{"formula": "As2S3", "sg": "P21/m", "xc": "PBEsol+D3(BJ)", "calculated smallest direct gap [eV]": 0.793, "observed": "As2S3 (phase not stated): smallest direct gap 2.9 eV (single crystal, optical absorption and reflectivity)"}
{"formula": "AsSe5F", "sg": "P1", "xc": "HSE06+D3(BJ)", "formation energy per atom [eV atom⁻¹]": -0.34}
{"formula": "Ra2YCu2CoO7", "sg": "Pmmm", "xc": "r²SCAN+U", "cell volume per atom [Å³/atom]": 14.0}
{"formula": "Tl3CeY2Se6", "sg": "C2/m", "xc": "r²SCAN+rVV10", "calculated minimum vertical gap between the valence and conduction bands [eV]": 0.96}
{"formula": "ScTiP2", "sg": "R-3m", "xc": "r2SCAN meta-GGA", "DOS at the Fermi level [per eV per atom]": 0.54}
{"formula": "Zn2AsBr", "sg": "I-42d", "xc": "r²SCAN+rVV10", "hole effective mass mh* in the (001) plane [m_0]": 0.71, "m*h,∥c [m_0]": 0.95}
{"formula": "(100)-oriented CsB9H14 surface", "sg": "P-1", "case": "terminated by H (out of BH) over 2 H (out of B2H5), half a plane of H, half a plane of H, B2H3 (out of B2H5), B, B (out of BH) and BH, from the bulk band edges", "xc": "r2SCAN meta-GGA", "E_vac − E_VBM [eV]": 6.09}
{"formula": "BiSb3O9", "sg": "P2_1/m", "xc": "HSE06 hybrid DFT", "calculated band gap [eV]": 3.68}
{"formula": "K2Na2P4O12·2H2O", "sg": "P-1", "xc": "r2SCAN meta-GGA", "formation energy per atom [eV atom⁻¹]": -2.11}
{"formula": "V2MnIr3", "sg": "Cmmm", "xc": "r2SCAN meta-GGA", "ε′(633 nm)": 8.0, "imaginary part of the dielectric constant at a wavelength of 633 nm": 41}
{"formula": "CaCu3Ga2Nb2O12", "sg": "Pn-3", "xc": "r²SCAN+U", "average Bader volume of Ca [Å3]": 11.1, "average Bader volume of Cu [Å3]": 9.7, "average Bader volume of Ga [Å3]": 6.8, "average Bader volume of Nb [Å3]": 8.7, "average Bader volume of O [Å3]": 11.4}
{"formula": "Ba2Au7Ga2", "sg": "C2/m", "xc": "r2SCAN meta-GGA", "principal EFG component Vzz at the Ba site [×10²¹ V/m²]": -5.19, "EFG asymmetry parameter η at the Ba site": 0.13, "magnitude of the Ba quadrupole coupling constant [MHz]": 29.6, "highest ν_NQR(Ba) [MHz]": 14.8, "principal EFG component Vzz at the Ga site [×10²¹ V/m²]": -6.06, "EFG asymmetry parameter η at the Ga site": 0.83}
{"formula": "K3CeBi2Se6", "sg": "C2/m", "xc": "r²SCAN+rVV10", "calculated band gap [eV]": 0.97}
{"formula": "La7Ru2Ga2", "sg": "Imm2", "xc": "r2SCAN meta-GGA", "density [g/cm^3]": 6.87}
{"formula": "Na4SnS4", "sg": "P-421c", "xc": "r2SCAN meta-GGA", "remark": "signs depend on the cell's orientation", "e14 [C/m2]": 0.18, "e36 [C/m2]": 0.09}
{"formula": "WRuAg2", "sg": "I-4m2", "xc": "HSE12s", "lowest zone-center optical phonon frequency (negative if imaginary) [1/cm]": 93.66}
{"formula": "TlCuCdS2", "sg": "P2/c", "xc": "r²SCAN+rVV10", "conduction-band effective mass [m_0]": 0.41}
{"formula": "FeAs3", "sg": "Im-3", "xc": "r2SCAN meta-GGA", "compression modulus [GPa]": 105}
{"formula": "Mn2WGe", "sg": "I4/mmm", "xc": "r2SCAN meta-GGA", "DOS at the Fermi level [per eV per atom]": 0.45}
{"formula": "Hf4InC3", "sg": "P6_3/mmc", "xc": "r2SCAN meta-GGA", "5d orbital population per Hf atom (occupied states)": 2.8, "5s orbital population per In atom (occupied states)": 1.1, "In 5s-band center vs. EF (occupied states) [eV]": -5.49, "5p orbital population per In atom (occupied states)": 2.3, "In 5p-band center vs. EF (occupied states) [eV]": -2.62, "2p orbital population per C atom (occupied states)": 3.3}
{"formula": "MnPdVSe4", "sg": "Cm", "xc": "r2SCAN meta-GGA", "magnetic moment [μB per atom]": 0.00}
{"formula": "Mg3Fe9O16", "sg": "P1", "xc": "r²SCAN+U", "calculated minimum vertical gap between the valence and conduction bands [eV]": 0.79}
{"formula": "U2FeAl20", "sg": "I-42m", "xc": "r2SCAN meta-GGA", "formation energy per atom [eV atom⁻¹]": -0.09}
{"formula": "LaAs3S6", "sg": "P21/m", "xc": "r²SCAN+rVV10 shifted to the HSE06 gap", "calculated excess of the optical onset over the energy gap [eV]": 0.29, "direct optical absorption onset E_onset at 10 μm⁻¹ [eV]": 2.45, "direct absorption coefficient at 589 nm [per μm]": 3.7, "theoretical maximum power conversion efficiency of a 0.5 μm thick solar cell from direct absorption [%]": 24.4}